rhombohedral Nb$_3$TaLi$_4$O$_{12}$ (R3); r²SCAN; electric field gradient (EFG) V$_{zz}$ at tantalum nuclei 8.50 ×10²¹ V/m²; η of the EFG at Ta 0.00; magnitude of the Ta quadrupole coupling constant 652 MHz; frequency of the uppermost Ta NQR line 140 MHz
orthorhombic Pd$_3$Se (Cmcm); r²SCAN; electric field gradient (EFG) V$_{zz}$ at selenium nuclei 0.65 ×10²¹ V/m²; η of the EFG at Se 0.18
trigonal PuMnSrO$_6$ (P$\bar{3}$1c); r2SCAN+U; electric field gradient (EFG) V$_{zz}$ at strontium nuclei -4.53 ×10²¹ V/m²; η of the EFG at Sr 0.33; magnitude of the Sr quadrupole coupling constant 33.4 MHz; frequency of the uppermost Sr NQR line 5.52 MHz; electric field gradient (EFG) V$_{zz}$ at manganese nuclei -1.18 ×10²¹ V/m²; η of the EFG at Mn 0.58
VFeRh14 (P4/mmm); r²SCAN; electric field gradient (EFG) V$_{zz}$ at vanadium nuclei -1.08 ×10²¹ V/m²; η of the EFG at V 0.00; magnitude of the V quadrupole coupling constant 1.35 MHz; frequency of the uppermost V NQR line 0.290 MHz; electric field gradient (EFG) V$_{zz}$ at iron nuclei -0.50 ×10²¹ V/m²; η of the EFG at Fe 0.00
orthorhombic In$_4$NiBa (Pmma); r²SCAN; electric field gradient (EFG) V$_{zz}$ at barium nuclei -4.69 ×10²¹ V/m²; η of the EFG at Ba 0.43; magnitude of the Ba quadrupole coupling constant 26.8 MHz; frequency of the uppermost Ba NQR line 13.8 MHz
tetragonal Pt$_2$Ca$_5$Ge (I4/mcm); r²SCAN; electric field gradient (EFG) V$_{zz}$ at germanium nuclei 1.17 ×10²¹ V/m²; η of the EFG at Ge 0.00; magnitude of the Ge quadrupole coupling constant 5.52 MHz; frequency of the uppermost Ge NQR line 0.920 MHz
monoclinic Y$_4$SbPTe$_2$ (P2/m); r2SCAN+rVV10; electric field gradient (EFG) V$_{zz}$ at antimony nuclei 1.06 ×10²¹ V/m²; η of the EFG at Sb 0.60; magnitude of the Sb quadrupole coupling constant 13.9 MHz; frequency of the uppermost Sb NQR line 3.93 MHz; electric field gradient (EFG) V$_{zz}$ at phosphorus nuclei -0.50 ×10²¹ V/m²; η of the EFG at P 0.48
monoclinic C$_{11}$H$_{10}$BrNO$_2$ (P2$_1$); r2SCAN+rVV10; electric field gradient (EFG) V$_{zz}$ at nitrogen nuclei -6.82 ×10²¹ V/m²; η of the EFG at N 0.14; magnitude of the N quadrupole coupling constant 3.37 MHz; frequency of the uppermost N NQR line 2.65 MHz; electric field gradient (EFG) V$_{zz}$ at bromine nuclei 67.9 ×10²¹ V/m²; η of the EFG at Br 0.04
rhombohedral Ag$_9$YCa$_2$ (R$\bar{3}$m); r²SCAN; electric field gradient (EFG) V$_{zz}$ at calcium nuclei -0.25 ×10²¹ V/m²; η of the EFG at Ca 0.00; magnitude of the Ca quadrupole coupling constant 0.243 MHz; frequency of the uppermost Ca NQR line 0.052 MHz; electric field gradient (EFG) V$_{zz}$ at yttrium nuclei 5.90 ×10²¹ V/m²; η of the EFG at Y 0.00
Sr2BiSb2 (Immm); r2SCAN+rVV10; electric field gradient (EFG) V$_{zz}$ at strontium nuclei 1.86 ×10²¹ V/m²; η of the EFG at Sr 0.11; magnitude of the Sr quadrupole coupling constant 13.7 MHz; frequency of the uppermost Sr NQR line 2.28 MHz; electric field gradient (EFG) V$_{zz}$ at bismuth nuclei -126 ×10²¹ V/m²; η of the EFG at Bi 0.46
monoclinic MnAg$_5$Te$_6$ (C2/m); r2SCAN+rVV10; electric field gradient (EFG) V$_{zz}$ at manganese nuclei -0.83 ×10²¹ V/m²; η of the EFG at Mn 0.24; magnitude of the Mn quadrupole coupling constant 6.62 MHz; frequency of the uppermost Mn NQR line 1.96 MHz
tetragonal RhCoNb$_2$ (P4/mmm); r²SCAN; electric field gradient (EFG) V$_{zz}$ at niobium nuclei -0.70 ×10²¹ V/m²; η of the EFG at Nb 0.00; magnitude of the Nb quadrupole coupling constant 5.44 MHz; frequency of the uppermost Nb NQR line 0.906 MHz; electric field gradient (EFG) V$_{zz}$ at cobalt nuclei -1.10 ×10²¹ V/m²; η of the EFG at Co 0.00
MnGaSe3 (C2/m); r2SCAN+rVV10; electric field gradient (EFG) V$_{zz}$ at manganese nuclei 3.08 ×10²¹ V/m²; η of the EFG at Mn 0.06; magnitude of the Mn quadrupole coupling constant 24.6 MHz; frequency of the uppermost Mn NQR line 7.38 MHz; electric field gradient (EFG) V$_{zz}$ at gallium nuclei 9.61 ×10²¹ V/m²; η of the EFG at Ga 0.46
monoclinic Pt$_2$Ir$_2$Rh (C2/m); r²SCAN; electric field gradient (EFG) V$_{zz}$ at rhodium nuclei 2.84 ×10²¹ V/m²; η of the EFG at Rh 0.56
orthorhombic AlCaBa$_2$Si$_2$ (Ibam); r²SCAN; electric field gradient (EFG) V$_{zz}$ at silicon nuclei -3.20 ×10²¹ V/m²; η of the EFG at Si 0.38
tetragonal Cu$_3$Pt$_4$Ni (I4/mmm); r²SCAN; electric field gradient (EFG) V$_{zz}$ at nickel nuclei 2.03 ×10²¹ V/m²; η of the EFG at Ni 0.00; magnitude of the Ni quadrupole coupling constant 7.95 MHz; frequency of the uppermost Ni NQR line 3.97 MHz
monoclinic Zn$_{11}$RuZr (C2/m); r²SCAN; electric field gradient (EFG) V$_{zz}$ at zirconium nuclei -6.78 ×10²¹ V/m²; η of the EFG at Zr 0.10; magnitude of the Zr quadrupole coupling constant 28.9 MHz; frequency of the uppermost Zr NQR line 8.64 MHz; electric field gradient (EFG) V$_{zz}$ at ruthenium nuclei 2.79 ×10²¹ V/m²; η of the EFG at Ru 0.18
In3Ga9Sn2 (Immm); r²SCAN; electric field gradient (EFG) V$_{zz}$ at tin nuclei -3.90 ×10²¹ V/m²; η of the EFG at Sn 0.92
Pd5InBi (P4/mmm); r²SCAN; electric field gradient (EFG) V$_{zz}$ at indium nuclei -1.25 ×10²¹ V/m²; η of the EFG at In 0.00; magnitude of the In quadrupole coupling constant 23.3 MHz; frequency of the uppermost In NQR line 3.88 MHz; electric field gradient (EFG) V$_{zz}$ at bismuth nuclei -23.3 ×10²¹ V/m²; η of the EFG at Bi 0.00
LaFeCo2 (R-3m); r²SCAN; electric field gradient (EFG) V$_{zz}$ at cobalt nuclei 6.69 ×10²¹ V/m²; η of the EFG at Co 0.00; magnitude of the Co quadrupole coupling constant 68.0 MHz; frequency of the uppermost Co NQR line 14.6 MHz
orthorhombic cadmium metastannate (CdSnO$_3$) (Pnma); r²SCAN; electric field gradient (EFG) V$_{zz}$ at cadmium nuclei -7.19 ×10²¹ V/m²; η of the EFG at Cd 0.13; electric field gradient (EFG) V$_{zz}$ at tin nuclei 3.23 ×10²¹ V/m²; η of the EFG at Sn 0.22
La2PdZn5 (Cmcm); r²SCAN; electric field gradient (EFG) V$_{zz}$ at palladium nuclei 14.1 ×10²¹ V/m²; η of the EFG at Pd 0.23; magnitude of the Pd quadrupole coupling constant 225 MHz; frequency of the uppermost Pd NQR line 66.7 MHz
tetragonal PtPdRhMo (P4mm); r²SCAN; electric field gradient (EFG) V$_{zz}$ at palladium nuclei 1.32 ×10²¹ V/m²; η of the EFG at Pd 0.00; magnitude of the Pd quadrupole coupling constant 21.1 MHz; frequency of the uppermost Pd NQR line 6.33 MHz
triclinic ZnPd$_5$Zr$_6$ (P$\bar{1}$); r²SCAN; electric field gradient (EFG) V$_{zz}$ at zinc nuclei -2.87 ×10²¹ V/m²; η of the EFG at Zn 0.59; magnitude of the Zn quadrupole coupling constant 8.48 MHz; frequency of the uppermost Zn NQR line 2.40 MHz